Calculated properties

According to r2SCAN, BaFeGe2 [C2/m] has a bulk modulus B of 58 GPa.

According to r2SCAN, Mo₃B₂ [P4/mbm] has an intrinsic resistivity at 300 K of 21.0 μΩ·cm.

At the r2SCAN level, LaGe₂ (lanthanum digermanide) [Cmmm] shows a L* value of 75, a CIELAB red-green coordinate a* of -1, a yellowness (b*) of 0.00 and a colour coordinate C* (CIELAB) of 1.

At the r2SCAN+rVV10 with HSE06 band edges level, a Tm substitutional on Pb in rock-salt lead telluride (in the growth environment that most promotes this defect) shows a defect formation energy at mid-gap of -0.18 eV.